First-principles data

Within r2SCAN, orthorhombic Ni2Zr3Hf3 (#38) is found to have a total magnetic moment per formula unit of 0.00 μB.

Within r2SCAN+rVV10, hexagonal CsMgCl3 (cesium magnesium chloride) (#194) is found to have a total magnetic moment per formula unit of 0.00 μB.

orthorhombic Os3Hf2ScSi3 (#38) was studied in r2SCAN+rVV10, where its total magnetic moment per formula unit equals 0.00 μB.

Within r2SCAN, tetragonal NiCo2Fe2 (#107) (remark: another spin order may be lower) is found to have a total magnetic moment per formula unit of 9.97 μB.

Within r2SCAN+rVV10, RhTiS3 (R-3) is found to have a total magnetic moment per formula unit of 0.00 μB.

Within r2SCAN, tetragonal Ac2SrO4 (#122) is found to have a total magnetic moment per formula unit of 0.00 μB.

LaPt2B (P6222) was studied in r2SCAN, where its total magnetic moment per formula unit equals 0.00 μB.

monoclinic ZrMg2Te4 (#10) was studied in r2SCAN+rVV10, where its total magnetic moment per formula unit equals 0.00 μB.

MnCo4In5 (P4/mmm) was studied in AM05 (remark: another spin order may be lower), where its total magnetic moment per formula unit equals 2.44 μB.

Within r2SCAN+rVV10, triclinic IrRbH2Cl8 (#2) is found to have a total magnetic moment per formula unit of 0.00 μB.

Within optB86b-vdW, rutile-type ruthenium(IV) oxide is found to have a total magnetic moment per formula unit of 0.00 μB.

Mo3Co3Ru2 (Pmm2) was studied in r2SCAN (remark: another spin order may be lower), where its total magnetic moment per formula unit equals 5.83 μB.